[DFT (r2SCAN)] orthorhombic RuIrGaAl [Pmmm, #47]: resistivity × MFP, worst axis = 11.7 ×10⁻¹⁶ Ω m²